Q: What does DFT-LDA give for Al2AsN in P-4m2?
A: The volume of the conventional unit cell (Z = 1) is 61.00 Å³ and the volume per atom is 15.25 Å³.

Task: estimate the r²SCAN result for CuCdO2 in I41/a.
Answer: volume of the conventional unit cell 367.4 Å³ and number of atoms in the cell 32

Task: estimate the r²SCAN result for Li2Ca2Br3Cl3 in P1.
Answer: unit cell volume 260.1 Å³ and number of atoms in the cell 10

Task: estimate the GGA-PBEsol result for Li2SnCSiO7 in P21/m, no. 11.
Answer: cell volume 283.1 Å³ and number of formula units Z 2

Task: estimate the GGA-PBEsol result for Co3Pt8 in C2/m, no. 12.
Answer: cell volume 306.6 Å³ and number of atoms in the cell 22

Task: estimate the r²SCAN result for Ca4UTaO9 in P3c1, no. 158.
Answer: volume of the conventional unit cell (30 atoms) 425.7 Å³

Q: What does r²SCAN give for Zr2MoRe2Os in Cmcm, no. 63?
A: The unit cell volume is 419.0 Å³ and the number of formula units Z is 4.

Task: estimate the GGA-PBE result for Hf5Sn2S12 in P2/m, no. 10.
Answer: unit cell volume (Z = 1) 651.9 Å³

Task: estimate the GGA-PBEsol result for NiAs-type TiAs in P63/mmc.
Answer: unit-cell volume 68.55 Å³ and number of formula units Z 2

Task: estimate the GGA-PBEsol result for MoRuCoSi3 in Pmm2.
Answer: cell volume V (6 atoms) 86.25 Å³

Q: What does optPBE-vdW give for Y4GePTe2 in P2/m, no. 10?
A: The conventional cell volume is 216.2 Å³ and the number of formula units Z is 1.

Q: What does DFT-LDA give for C3IN in P21/m, no. 11?
A: The unit cell volume (10 atoms) is 193.8 Å³.

Q: What does PET-MAD-S 1.6 (machine-learned potential) give for VWCN in P3m1, no. 156?
A: The unit cell volume (8 atoms) is 77.36 Å³.

Task: estimate the r²SCAN+rVV10 result for Mn2C in Pnnm, no. 58.
Answer: cell volume 62.58 Å³ and number of atoms in the cell 6

Task: estimate the r²SCAN+D3(BJ) result for tungsten tetrachloride (WCl4) in C2/m, no. 12.
Answer: unit cell volume (20 atoms) 461.5 Å³

Task: estimate the GGA-PBEsol result for HfSnGeSiO8 in C2, no. 5.
Answer: conventional cell volume (48 atoms) 910.8 Å³ and volume per atom 18.98 Å³